Crystal, Symmetry, Method, Result
bcc potassium metal, -, vdW-DF2, cell volume V 138.4 Å³; number of atoms in the cell 2
CrCoB2, "Amm2, No. 38", DFT-PBEsol, cell volume V (8 atoms) 63.36 Å³
LaPt6B2, "P6/mmm, No. 191", DFT-r2SCAN, cell volume V (9 atoms) 151.9 Å³
BaCd2V2O8, P-3, r2SCAN+U, cell volume V (13 atoms) 242.1 Å³